{"compound": "Ir2Ag3Cu2", "space_group": "C2/m", "method": "GGA-PBEsol", "unit cell volume (14 atoms) [Å³]": 202.6}
{"compound": "Ni2CuAl6", "space_group": "Immm", "method": "GGA-PBEsol", "unit cell volume [Å³]": 272.6, "number of formula units Z": 2}
{"compound": "CrPtNi3", "space_group": "C2/m", "method": "GGA-PBEsol", "unit cell volume [Å³]": 229.4, "number of formula units Z": 4}
{"compound": "Co3NiSi8", "space_group": "C2/m", "method": "GFN1-xTB (tight binding)", "unit cell volume [Å³]": 333.4, "number of formula units Z": 2}
{"compound": "Cs2AgAuTiS4", "space_group": "C222", "method": "MS-PBEl", "unit cell volume [Å³]": 521.7, "number of atoms in the cell": 18, "volume per atom [Å³]": 28.98}
{"compound": "beta-Ge3N4", "space_group": "P63/m", "method": "r²SCAN", "unit cell volume [Å³]": 172.6, "number of formula units Z": 2}
{"compound": "ZnFe3N4", "space_group": "P-43m", "method": "r²SCAN", "unit cell volume [Å³]": 87.52, "number of atoms in the cell": 8}
{"compound": "Rh2Ni2Mg3In", "space_group": "Fmmm", "method": "r2SCAN+rVV10", "unit cell volume (Z = 4) [Å³]": 462.7}
{"compound": "CrSnF6", "space_group": "R-3", "method": "GGA-PBE", "unit cell volume (hexagonal axes) [Å³]": 382.2, "number of formula units Z": 3, "volume per atom [Å³]": 15.92}
{"compound": "IrPtGeSi", "space_group": "P21/m", "method": "CHGNet 0.3.0 (machine-learned potential)", "unit cell volume (Z = 2) [Å³]": 127.4}
{"compound": "AgMg2GaSe4", "space_group": "I-42m", "method": "r²SCAN", "unit cell volume [Å³]": 409.4, "number of formula units Z": 2}
{"compound": "Nb4CoSi", "space_group": "P4/mcc", "method": "MACE-MPA-0 (machine-learned potential)", "unit cell volume [Å³]": 193.9, "number of formula units Z": 2}
{"compound": "Mg4IrRhSn2", "space_group": "P-6m2", "method": "PET-OMAD-S (machine-learned potential)", "unit cell volume (8 atoms) [Å³]": 150.7}
{"compound": "BeAg2SnS4", "space_group": "I-42m", "method": "PET-MAD-S 1.6 (machine-learned potential)", "unit cell volume [Å³]": 338.5, "number of atoms in the cell": 16}
{"compound": "Si2GeO6", "space_group": "C222", "method": "SevenNet-l3i5 (machine-learned potential)", "unit cell volume [Å³]": 267.8, "number of atoms in the cell": 18, "volume per atom [Å³]": 14.88}
{"compound": "Pb2Zn2S3Se", "space_group": "P3m1", "method": "AM05+U", "unit cell volume [Å³]": 208.8, "number of formula units Z": 1}
{"compound": "MgZnTe2", "space_group": "R3m", "method": "GGA-PBE", "unit cell volume (hexagonal axes) [Å³]": 394.6, "number of atoms in the cell": 12}
{"compound": "LaIn4AgS8", "space_group": "R3m", "method": "PET-OMat-S (machine-learned potential)", "unit cell volume (hexagonal axes) [Å³]": 1049, "number of atoms in the cell": 42}
{"compound": "CaAl2S4", "space_group": "P-42m", "method": "PBEsol+D3(BJ)", "unit cell volume (7 atoms) [Å³]": 164.2}
{"compound": "HgZnSeTe", "space_group": "P3m1", "method": "SevenNet-0 (machine-learned potential)", "unit cell volume [Å³]": 120.8, "number of formula units Z": 1, "volume per atom [Å³]": 30.20}
{"compound": "TiCu4", "space_group": "I4/m", "method": "r²SCAN", "unit cell volume [Å³]": 123.1, "number of formula units Z": 2, "volume per atom [Å³]": 12.31}
{"compound": "SiO2", "space_group": "C2/c", "method": "r²SCAN", "unit cell volume (24 atoms) [Å³]": 346.4}
{"compound": "AgCu3Ga3", "space_group": "I4mm", "method": "GGA-PBEsol", "unit cell volume (14 atoms) [Å³]": 196.1}
{"compound": "chalcopyrite ZnSnP2", "method": "PBEsol, at 300 K with vibrations, on the crystal relaxed again in that", "unit cell volume (16 atoms) [Å³]": 359.0}
{"compound": "LiAsCO", "space_group": "Cmcm", "method": "rVV10", "unit cell volume (Z = 4) [Å³]": 291.8}
{"compound": "PbF2", "space_group": "Fm-3m", "method": "GGA-PBEsol", "unit cell volume (Z = 4) [Å³]": 199.9, "volume per atom [Å³]": 16.66}
{"compound": "Y3MnO6", "space_group": "Cmc21", "method": "r2SCAN+U", "unit cell volume (40 atoms) [Å³]": 521.6}
{"compound": "Li4GeO4", "space_group": "Cmcm", "method": "GGA-PBEsol", "unit cell volume [Å³]": 344.7, "number of atoms in the cell": 36}
{"compound": "Ca3Co4Si4", "space_group": "I-43m", "method": "r²SCAN", "unit cell volume (22 atoms) [Å³]": 355.5, "volume per atom [Å³]": 16.16}
{"compound": "SnSe2", "space_group": "Fdd2", "method": "WC", "unit cell volume [Å³]": 739.6, "number of atoms in the cell": 24, "volume per atom [Å³]": 30.82}
{"compound": "TeSe3O12", "space_group": "P2", "method": "GGA-PBEsol", "unit cell volume (Z = 1) [Å³]": 179.3}
{"compound": "cubic LaH2", "method": "r²SCAN", "unit cell volume [Å³]": 182.0, "number of atoms in the cell": 12, "volume per atom [Å³]": 15.16}